r²SCAN+U+rVV10 run on BaMnSn2F8 (P-1) finished: Néel temperature T_N = 1.5 K, mean-field ordering temperature = 2.8 K, Curie–Weiss temperature = -2.8 K, bandwidth of the spin-wave dispersion = 0.29 meV, largest spin-wave velocity = 0.16 km/s, minimum spin-wave velocity = 0.04 km/s
r²SCAN+U+rVV10 run on monoclinic cesium lithium manganese chloride CsLiMnCl₄ (P2₁/m) finished: Néel temperature T_N = 6.7 K, mean-field ordering temperature = 11 K, Curie–Weiss temperature = -12 K, bandwidth of the spin-wave dispersion = 1.1 meV, largest spin-wave velocity = 0.59 km/s, minimum spin-wave velocity = 0.40 km/s
r²SCAN+U run on Cs2MnSiO4 (Cmc21) finished: Néel temperature T_N = 4.3 K, mean-field ordering temperature = 6.6 K, Curie–Weiss temperature = -8.5 K, bandwidth of the spin-wave dispersion = 0.79 meV, largest spin-wave velocity = 0.49 km/s, minimum spin-wave velocity = 0.20 km/s
r²SCAN+U run on orthorhombic V₃O₂F₅ (Immm) finished: Néel temperature T_N = 59 K, mean-field ordering temperature = 106 K, Curie–Weiss temperature = 100 K, bandwidth of the spin-wave dispersion = 44 meV, largest spin-wave velocity = 1.3 km/s, minimum spin-wave velocity = 0.61 km/s
DFT (r2SCAN) run on trigonal strontium magnesium ruthenium oxide Sr₃MgRu₂O₉ (P3̄m1) finished: Néel temperature T_N = 242 K, mean-field ordering temperature = 433 K, Curie–Weiss temperature = -706 K, bandwidth of the spin-wave dispersion = 93 meV, largest spin-wave velocity = 48 km/s, minimum spin-wave velocity = 23 km/s
r²SCAN+U run on Na2MnF4 (Pbam) finished: Néel temperature T_N = 3.2 K, mean-field ordering temperature = 11 K, Curie–Weiss temperature = 9.8 K, bandwidth of the spin-wave dispersion = 2.2 meV, largest spin-wave velocity = 0.12 km/s, minimum spin-wave velocity = 0.02 km/s
r²SCAN+U run on orthorhombic sodium cobalt iron fluoride NaCo₂FeF₈ (Cmmm) finished: Néel temperature T_N = 110 K, mean-field ordering temperature = 185 K, Curie–Weiss temperature = -189 K, bandwidth of the spin-wave dispersion = 27 meV, largest spin-wave velocity = 8.9 km/s, minimum spin-wave velocity = 2.8 km/s
DFT (r2SCAN) run on V5ZnAl4 (P4/mmm) (remark: The state that began with all its spins parallel has lost its moments, and lies 72 meV per spin above this order in r2SCAN, which is far less than parallel spins do in the model. So its spins don't follow the model, and none of these values can be relied on) finished: Néel temperature T_N = 1130 K, mean-field ordering temperature = 1650 K, Curie–Weiss temperature = -1440 K, bandwidth of the spin-wave dispersion = 600 meV, largest spin-wave velocity = 160 km/s
DFT (r2SCAN) run on cubic magnesium manganese oxide MgMnO₂ (Fd3̄m) finished: Néel temperature T_N = 12 K
DFT (r2SCAN) run on triclinic MnGa₂TeS₃ (P1) finished: Néel temperature T_N = 21 K, mean-field ordering temperature = 28 K, Curie–Weiss temperature = -42 K, bandwidth of the spin-wave dispersion = 3.6 meV, largest spin-wave velocity = 2.8 km/s, minimum spin-wave velocity = 1.0 km/s
r²SCAN+U run on monoclinic calcium copper vanadium oxide CaCuV₂O₇ (P2/c) finished: Néel temperature T_N = 1.7 K, mean-field ordering temperature = 12 K, Curie–Weiss temperature = -5.0 K, bandwidth of the spin-wave dispersion = 6.5 meV, largest spin-wave velocity = 1.3 km/s, minimum spin-wave velocity = 0.11 km/s
r²SCAN+U run on CsMnPO3F3 (P21) finished: Néel temperature T_N = 8.3 K, mean-field ordering temperature = 37 K, Curie–Weiss temperature = 36 K
r²SCAN+U run on MnCO3 (Pnma) finished: Néel temperature T_N = 45 K, mean-field ordering temperature = 71 K, Curie–Weiss temperature = -92 K, bandwidth of the spin-wave dispersion = 7.5 meV, largest spin-wave velocity = 3.6 km/s, minimum spin-wave velocity = 1.8 km/s; vs lab value: MnCO3 (R-3c): Néel temperature 32 K (weak ferromagnetism), Curie-Weiss temperature -40 K
r²SCAN+U+rVV10 run on K2WCl4F2 (C2/m) finished: Néel temperature T_N = 3.6 K, mean-field ordering temperature = 12 K, Curie–Weiss temperature = -12 K, bandwidth of the spin-wave dispersion = 3.2 meV, largest spin-wave velocity = 3.2 km/s
r²SCAN+U run on HgMn(SeO4)2 (C2/m) finished: Néel temperature T_N = 3.1 K, mean-field ordering temperature = 21 K, Curie–Weiss temperature = -21 K, bandwidth of the spin-wave dispersion = 2.3 meV, largest spin-wave velocity = 1.9 km/s
DFT (r2SCAN) run on Sc2InGa (P4/mmm) finished: Néel temperature T_N = 138 K, mean-field ordering temperature = 221 K, Curie–Weiss temperature = 184 K